When InRh5Ca2Si2 in P4/mbm is calculated with DFT-r2SCAN, the calculated energy gap is 0.00 eV.

We ran r2SCAN+D3(BJ) on SiTe2 in Ibam (-0.75% biaxial strain in the (001) plane) and found that its calculated energy gap is 0.37 eV.

When the Nb3Si2 (100) surface in P4/mbm (6.7 Å thick layer) is calculated with DFT-HSE06, the calculated energy gap is 0.00 eV.

We ran DFT (LDA) on TiNb2C2 in R-3m and found that its calculated energy gap is 0.00 eV.

When Mo4Te5S3 in Cm (+4.5% shear strain between [001] and [010]) is calculated with DD-r2SCANH, the calculated energy gap is 0.99 eV.

We ran DFT-HSE06 on Ti2Ba2O5 in Pmmm and found that its calculated energy gap is 0.00 eV.

When RbGdTe2O8 in C2/c is calculated with DFT-HSE06, the calculated energy gap is 3.88 eV.

We ran DFT (LDA) on InSc2N3 in I4/mmm (5 GPa) and found that its calculated energy gap is 0.43 eV.

When Ge2InGaBi2Se2 in P3m1 (2 + 2 superlattice) is calculated with HSE06+D3, the calculated energy gap is 0.66 eV.

We ran r2SCAN+U on W2CrLi4SbO12 in P1 and found that its calculated energy gap is 1.75 eV.

We ran MS1 on CsRbLi2Cl4 in Amm2 and found that its calculated energy gap is 6.09 eV.

We ran r2SCAN+rVV10 on BiSr6P2I3 in C2/m and found that its calculated energy gap is 1.01 eV.

We ran MS2 on Cr2TeO6 in P42/mnm (spins alternating (100) planes) and found that its calculated energy gap is 1.19 eV.

When FeCd7Ag16Si8O32 in C2 is calculated with DFT-HSE06, the calculated energy gap is 0.95 eV.

When Al3Cu3Ni3NbTi2 in Imm2 (5 GPa) is calculated with DFT-HSE06, the calculated energy gap is 0.00 eV.

When monoclinic Ag2CO3 (5 GPa) is calculated with DFT-HSE06, the calculated energy gap is 2.04 eV. When Ag2CO3 (monoclinic, P21/m) at ambient pressure is measured, the band gap is 2.5 eV.

When MnFeZn4 in P4/mmm (-0.8% uniaxial strain along [100]) is calculated with HISS, the calculated energy gap is 0.00 eV.

We ran DFT-HSE06 on AuPdCa2 in Fm-3m ((110) in-plane biaxial strain of -1%) and found that its calculated energy gap is 0.00 eV.

When PdAgO2 in Pmmm is calculated with OFR2, the calculated energy gap is 0.00 eV.

We ran DFT-r2SCAN on In3Ag8 in C2/m and found that its calculated energy gap is 0.00 eV.

When montebrasite (LiAlPO5H) is calculated with DFT-HSE06, the calculated energy gap is 7.94 eV.

When BiCuCa in P4/nmm is calculated with LAK, the calculated energy gap is 0.00 eV.

When Hf2FeCoAl8 in I4/mmm is calculated with AM05, the calculated energy gap is 0.00 eV.

We ran DFT-HSE06 on RuV5 in Cmmm and found that its calculated energy gap is 0.00 eV.

When L12 Pd3Ti in Pm-3m is calculated with PBEsol+SOC, the calculated energy gap is 0.00 eV.

We ran DFT (LDA) on Sc2Cu2Bi in P4/mbm and found that its calculated energy gap is 0.00 eV.

When Cu6La2Ba in P6/mmm is calculated with DFT-r2SCAN, the calculated energy gap is 0.00 eV.

We ran DFT-HSE06 on BiSn2In in Pmmn and found that its calculated energy gap is 0.00 eV.

We ran DFT-r2SCAN on Tl2Mg(SeO3)2 in R-3m and found that its calculated energy gap is 3.52 eV.

We ran DFT-r2SCAN on LiGeNO in R3m and found that its calculated energy gap is 2.95 eV.

We ran DFT-r2SCAN on Au2PdMg5 in Pbam and found that its calculated energy gap is 0.00 eV.

When Ti3S4 in P6_3/m is calculated with DFT-HSE06, the calculated energy gap is 0.00 eV.